Compound & Symmetry & Case & Method & Remark & Result \\
\hline
LaMg2Cu2 & C2/m & - & r²SCAN & - & mean atoms-in-molecules (AIM) basin volume for La 25.8 Å3; mean atoms-in-molecules (AIM) basin volume for Mg 13.3 Å3; mean atoms-in-molecules (AIM) basin volume for Cu 28.2 Å3 \\
RbK2MnCl6 (rubidium potassium manganese chloride) & P21/c & - & r²SCAN+U+rVV10 & - & distance to the convex hull 53 meV atom⁻¹; density ρ 2.51 g/cm³ \\
CaNiC & P42/mmc & on the lattice of CaNiN & WC & - & wavenumber of the lowest-lying optical phonon at the Brillouin zone centre (negative if imaginary) 110.9 1/cm \\
La2Ge2Se & R-3m & - & LDA & without LO-TO splitting & maximum zone-center phonon frequency (no LO-TO splitting) 193 1/cm \\
InCrAsO6 & P42nm & - & HSE & - & computed Eg 1.72 eV \\
Li2Ba2AsBi & Amm2 & - & GGA-PBEsol & - & directionally averaged hole effective mass (harmonic mean) 0.189 m₀; energy relative to the P-6m2 ordering -0.402 meV atom⁻¹ \\
LaS2 & Pnma & electrons & r²SCAN + spin-orbit coupling & The undoped crystal's own electrons and holes change the coefficient by 10 μV/K or more up to 10¹⁸ per cm³ at 900 K, and the second set's often at heavier doping and lower temperature too. Those values hang on the gap, and on giving electrons and holes the same relaxation time. r2SCAN usually makes a gap too narrow. HSE06 gives these bands a gap of 1.30 eV & Seebeck coefficient S at T = 300 K and doping concentration 1e+18 cm⁻³ -390 μV/K; Seebeck coefficient S at T = 300 K and doping concentration 1e+19 cm⁻³ -201 μV/K; Seebeck coefficient S at T = 300 K and doping concentration 1e+20 cm⁻³ -60 μV/K \\
La2ZnMnO6 & C2/m & - & r²SCAN+U & - & Weiss constant θ -13 K \\
AgAuBi6 & R-3 & - & r²SCAN+rVV10 & - & worst-axis resistivity scaling figure of merit ρ0 × λ 15.0 ×10⁻¹⁶ Ω m² \\
thiospinel ZnCo2S4 & - & - & r²SCAN+rVV10 & - & magnetic moment 0.00 μB per atom \\
intermetallic BaAl3 & Pmma & - & r²SCAN & - & zz component of the Ba electric-field-gradient tensor in its principal axis system 2.59 ×10²¹ V/m²; asymmetry parameter of the electric field gradient at Ba 0.41; abs(CQ) for Ba 14.8 MHz; highest-frequency Ba NQR line 7.60 MHz \\
RbCdInCl6 & P312 & - & r²SCAN & - & bulk modulus B0 17 GPa \\